DFT results

Task: estimate the r2SCAN+rVV10 result for tetragonal TaLi2KS4 (#121).
Answer: ΔEf -1.4 eV atom⁻¹

Q: What does rev-vdW-DF2 give for orthorhombic NaH3SSe (#26)?
A: The mass per unit volume is 2.10 g/cc and the E_hull (compound itself excluded from the hull) is 26 meV per atom.

Task: estimate the r²SCAN result for rhombohedral Mg5Ca7Te4O24 (#146).
Answer: total (electronic + ionic) dielectric constant 21

Task: estimate the GGA-PBEsol result for orthorhombic CoMoB (#62).
Answer: mass per unit volume 9.21 g/cc and DOS(EF) 0.30 per eV per atom

Task: estimate the r²SCAN result for hexagonal Be3CoMn2 (#194).
Answer: ΔEf -0.2 eV atom⁻¹

Q: What does r²SCAN give for tetragonal lithium metathioborate (LiBS2) (#122)?
A: The mass per unit volume is 2.30 g/cc and the cohesion energy is 4.34 eV atom⁻¹.

Task: estimate the r²SCAN result for ScFeSi (P4/nmm).
Answer: cohesion energy 5.00 eV atom⁻¹

Task: estimate the r2SCAN+rVV10 result for monoclinic Hg2P3Cl (#15).
Answer: mass per unit volume 6.70 g/cc, E_hull (compound itself excluded from the hull) -44 meV per atom and cohesion energy 2.55 eV atom⁻¹